r2SCAN+rVV10 predicts that melt-quenched amorphous B₄₅C₁₀N₄₅ (at.%, ρ = 1.925 g/cm³) (remark: a learned potential made the glass) has a vibrational entropy at 300 K of 0.954 k_B per atom and a zero-point vibrational energy of 146 meV per atom.